{"formula": "Lu2NiZnSi2", "sg": "Pmm2, No. 25", "xc": "r²SCAN", "volume of the unit cell [Å³]": 104.9, "number of formula units Z": 1, "volume per atom [Å³]": 17.48}
{"formula": "Sr4Zr3TiO12", "sg": "I4mm", "xc": "r2SCAN+rVV10", "volume of the unit cell [Å³]": 544.4, "number of atoms in the cell": 40}